Calculated properties

Sc6O5 (scandium oxide) [No. 12] | r2SCAN meta-GGA | stiffness matrix element C44: 72.8 GPa | stiffness matrix element C55: 89.9 GPa | stiffness matrix element C66: 82.8 GPa | stiffness matrix element C15: 4.7 GPa | stiffness matrix element C25: -2.4 GPa | stiffness matrix element C35: 1.5 GPa
La3Au4In2 [C2/m] | r2SCAN meta-GGA | stiffness matrix element C11: 91.2 GPa | stiffness matrix element C12: 74.8 GPa | stiffness matrix element C13: 58.7 GPa | stiffness matrix element C22: 140 GPa | stiffness matrix element C23: 67.8 GPa | stiffness matrix element C33: 99.6 GPa
La4GeSbSe2 [P2/m] | r²SCAN+rVV10 | stiffness matrix element C44: 53.1 GPa | stiffness matrix element C55: 52.0 GPa | stiffness matrix element C66: 39.3 GPa | stiffness matrix element C15: -21.8 GPa | stiffness matrix element C25: 19.2 GPa | stiffness matrix element C35: 0.1 GPa
Co7NiSi16 [Fm-3m] | r2SCAN meta-GGA | stiffness matrix element C11: 268 GPa | stiffness matrix element C12: 161 GPa | stiffness matrix element C44: 108 GPa
LaRu2Si (lanthanum ruthenium silicide) [No. 63] | r2SCAN meta-GGA | stiffness matrix element C44: 42.9 GPa | stiffness matrix element C55: 77.1 GPa | stiffness matrix element C66: 32.9 GPa
Cu2SiSe3 [No. 9] | r2SCAN meta-GGA | stiffness matrix element C11: 124 GPa | stiffness matrix element C12: 48.8 GPa | stiffness matrix element C13: 42.0 GPa | stiffness matrix element C22: 127 GPa | stiffness matrix element C23: 44.8 GPa | stiffness matrix element C33: 124 GPa
Ni3IrSi2 [Pmc21] | r2SCAN meta-GGA | stiffness matrix element C44: 63.4 GPa | stiffness matrix element C55: 126 GPa | stiffness matrix element C66: 77.5 GPa
LiIrIn2 [Fm-3m] | r2SCAN meta-GGA | stiffness matrix element C11: 141 GPa | stiffness matrix element C12: 106 GPa | stiffness matrix element C44: 75.8 GPa
Sr-Mg-Ga compound Sr2Mg2Ga [No. 15] | r2SCAN meta-GGA | stiffness matrix element C46: -0.8 GPa
La3MnGa5O14 (lanthanum manganese gallium oxide) [No. 150] | r²SCAN+U | stiffness matrix element C11: 202 GPa | stiffness matrix element C12: 117 GPa | stiffness matrix element C13: 103 GPa | stiffness matrix element C33: 262 GPa | stiffness matrix element C44: 54.5 GPa | stiffness matrix element C14: -12.6 GPa
Ti-Mo-Fe compound Ti5MoFe4 [No. 123] | r2SCAN meta-GGA | stiffness matrix element C11: 349 GPa | stiffness matrix element C12: 136 GPa | stiffness matrix element C13: 117 GPa | stiffness matrix element C33: 351 GPa | stiffness matrix element C44: 75.0 GPa | stiffness matrix element C66: 72.7 GPa
Zr9Zn4O3 (zirconium zinc oxide) [No. 194] | r2SCAN meta-GGA | stiffness matrix element C11: 224 GPa | stiffness matrix element C13: 80.1 GPa | stiffness matrix element C33: 258 GPa | stiffness matrix element C44: 64.5 GPa